Calculated properties

We ran TPSS on NbMo2 (Cmcm) (at 4 GPa) and found that its density of states N(E) averaged over approximately E_F ± 0.2 eV is 0.509 states/eV per atom. When ZrHf2CN2 (#44) is calculated with SOGGA, the density of states N(E) averaged over approximately E_F ± 0.2 eV is 0.260 states/eV per atom. When NbIrCo (#194) (under uniaxial strain of +2.4% in the [11-20] direction) is calculated with HSE06, the density of states N(E) averaged over approximately E_F ± 0.2 eV is 0.512 states/eV per atom, the ΔE vs. the undeformed cell is 8.762 meV/atom and the stress along the uniaxial loading direction (positive for tension) is 8.625 GPa. We ran HSE12 on Ta4Pd5Au (#65) and found that its density of states N(E) averaged over approximately E_F ± 0.2 eV is 0.429 states/eV per atom. When the (100) surface of La2Sc2BiSb (I4mm) (9.0 Å film) is calculated with PBEsol, the density of states N(E) averaged over approximately E_F ± 0.2 eV is 1.554 states/eV per atom. When NbZnI4 (#12) (using the NbCdI4 cell parameters) is calculated with vdW-DF-cx, the density of states N(E) averaged over approximately E_F ± 0.2 eV is 0.729 states/eV per atom. We ran r2SCAN on In2Te (#63) (pressurized to 2 GPa) and found that its density of states N(E) averaged over approximately E_F ± 0.2 eV is 0.339 states/eV per atom. We ran rev-vdW-DF2 on CrFeSe2F2 (#6) and found that its density of states N(E) averaged over approximately E_F ± 0.2 eV is 0.743 states/eV per atom, its spin polarization near the Fermi level is -49.03 % and its highest spin moment of any atom is 2.899 μ_B.